Calculated properties

## NbCo$_{8}$ (I4/mmm)
DFT-r2SCAN results
intraband plasma frequency: 3.87 eV
root-mean-square Fermi velocity: 2.88 ×10⁵ m/s
product of electrical resistivity ρ and carrier mean free path λ: 10.8 ×10⁻¹⁶ Ω m²
minimum plasma energy ħω_p: 3.49 eV
Drude plasma energy (maximum over directions): 4.53 eV
product of bulk resistivity and mean free path (ρ$_{0λ}$) along the optimal axis: 7.91 ×10⁻¹⁶ Ω m²

## BaCdSb (C2/m)
r2SCAN+rVV10 results
conduction-band effective mass: 0.35 m_0

## Zn$_{2}$Pb$_{2}$As$_{3}$P (C2)
DFT-r2SCAN results
mean Pb-site bond distance (CN = 4): 2.696 angstrom

## Tm$_{5}$S$_{7}$ (C2/m)
DFT-r2SCAN results
stiffness coefficient c$_{11}$: 143 GPa
stiffness coefficient c$_{12}$: 58.0 GPa
stiffness coefficient c$_{13}$: 61.7 GPa
stiffness coefficient c$_{22}$: 171 GPa
stiffness coefficient c$_{23}$: 47.2 GPa
stiffness coefficient c$_{33}$: 148 GPa

## europium hydride bromide (EuHBr) (P4/nmm)
DFT-r2SCAN results
J$_{s}$: 1.31 T

## Mg$_{3}$GaBi$_{2}$ (C2/m)
r2SCAN+rVV10 results
stiffness coefficient c$_{44}$: 18.5 GPa
stiffness coefficient c$_{55}$: 9.9 GPa
stiffness coefficient c$_{66}$: 11.7 GPa
stiffness coefficient c$_{15}$: 5.4 GPa
stiffness coefficient c$_{25}$: 1.2 GPa
stiffness coefficient c$_{35}$: -15.1 GPa

## Zr$_{4}$Zn (I4/m)
DFT-r2SCAN results
stiffness coefficient c$_{16}$: -20.2 GPa

## Sr2ZrPt3Sb4 (P-4m2), -1.2% biaxial strain in the (001) plane
LDA+SOC results
atomic volume: 23.0 A^3/atom

## La2TaN3O (Immm)
DFT-r2SCAN results
atomic volume: 14.9 A^3/atom

## β-Al0.5Ga1.5O3/β-AlIn0.25Ga0.75O3 on β-Ga2O3(−201)
a dielectric-dependent hybrid + SOC results
remark: this method failed a lab check: barrier for holes
valence-band edge of β-Al$_{0.5}$Ga$_{1.5}$O$_{3}$ above that of β-AlIn$_{0.25}$Ga$_{0.75}$O$_{3}$: 0.024 eV

## TiNbN$_{2}$ (P4/mmm)
RPA on RPBE's orbitals, for r2SCAN+rVV10's lowest face results
RPA surface energy: 1.62 J m-2

## Mg$_{13}$Ag$_{3}$ (P$\bar{6}$m2)
DFT-r2SCAN results
intraband plasma frequency: 6.07 eV
root-mean-square Fermi velocity: 9.91 ×10⁵ m/s
product of electrical resistivity ρ and carrier mean free path λ: 13.9 ×10⁻¹⁶ Ω m²
minimum plasma energy ħω_p: 6.02 eV
Drude plasma energy (maximum over directions): 6.09 eV
product of bulk resistivity and mean free path (ρ$_{0λ}$) along the optimal axis: 13.8 ×10⁻¹⁶ Ω m²

## Cr4Mn5Al (P4/mmm)
DFT-r2SCAN results
logarithmic volume derivative of the magnetic moment: 0.93
bulk modulus under hydrostatic loading: 83.1 GPa

## Mo$_{3}$S$_{7}$Cl$_{4}$ (P2$_{1}$/c)
DFT-HSE06 results
calculated band-gap energy: 2.73 eV

## AuInSTe (I2$_{1}$2$_{1}$2$_{1}$)
DFT-r2SCAN results
density ρ: 6.884 g/cm3
mean nearest-neighbor separation: 2.584 angstrom
unit-cell parameter a: 6.089 angstrom
b-axis lattice constant: 6.114 angstrom
unit cell dimension c: 12.22 angstrom
mean Au-site bond distance (CN = 4): 2.641 angstrom

## Y$_{2}$NiGa$_{10}$ (I4/mmm)
DFT-r2SCAN results
mean interband ε″ (800–2500 nm): 43

## V$_{2}$Ni$_{9}$Ga (P4/mmm)
DFT-r2SCAN results
(ρλ)_max (worst transport axis): 36.5 ×10⁻¹⁶ Ω m²
charge-current spin polarization P$_{j}$: 20 %

## Ag$_{5}$InF$_{8}$ (I$\bar{4}$)
r2SCAN shifted to the HSE06 gap results
refractive index at 589 nm (E ⊥ c): 1.91
n (E ∥ c, λ = 589 nm): 1.89

## CaCu$_{4}$ZnGa$_{2}$ (R$\bar{3}$m)
DFT-r2SCAN results
nearest-neighbour Cu–Zn distance: 2.35 angstrom
nearest-neighbour Cu–Ga distance: 2.41 angstrom
nearest-neighbour Ca–Cu distance: 3.06 angstrom

## CaPt2AlGe (P4/nmm), (100) surface, 6.1 Å film
rMS-RPBEl results
remark: doubtful
density of states within about 0.2 eV of the Fermi energy: 0.430 states/eV per atom

## InGa2N3 (Cmc21), N vacancy, site 4a at 0 0.19 0.59
r2SCAN with HSE06 band edges results
ZPL of the conduction-band-to-defect transition (initial charge state +2): 1.89 eV
E$_{rel}$ (e⁻ capture at q = +2): 0.63 eV
average phonon energy for electron capture in charge state +2: 34 meV
lower-bound Huang-Rhys factor for capture of an electron by the defect with charge +2: 18.3
configuration-coordinate crossing-point barrier for electron capture by the +2 charge state: 0.64 eV
free-to-bound emission peak (radiative electron capture, initial q = +2): 1.26 eV

## cubic trisodium bismuthide, holes
r2SCAN + SOC results
remark: The undoped crystal's own electrons and holes change the coefficient by 10 μV/K or more up to 10¹⁹ per cm³ at 300 K, up to 10²⁰ at 600 K and up to 10²⁰ at 900 K, and the second set's often at heavier doping and lower temperature too. Those values, of which some even have their sign reversed, hang on the gap, and on giving electrons and holes the same relaxation time. r2SCAN can close a real gap. HSE06 gives these bands no gap
(PF/τ)_max (300 K): 7.1 ×10¹⁰ W/(m K² s)
(PF/τ)_max (600 K): 26 ×10¹⁰ W/(m K² s)
(PF/τ)_max (900 K): 45 ×10¹⁰ W/(m K² s)

## SrZn$_{2}$Ge$_{2}$ (I4/mmm), (001) slab, top layer half a plane of Sr, then Ge
DFT-r2SCAN results
tensile surface stress τ averaged over in-plane directions: 2.1 N/m

## Pd2Cu5Ag2 (C2/m)
DFT-r2SCAN results
V$_{zz}$(Pd): -0.61 ×10²¹ V/m²
Pd quadrupolar asymmetry parameter η$_{Q}$: 0.33
magnitude of C$_{Q}$(Pd): 9.73 MHz
highest Pd NQR frequency: 2.86 MHz
V$_{zz}$(Ag): -1.35 ×10²¹ V/m²
Ag quadrupolar asymmetry parameter η$_{Q}$: 0.83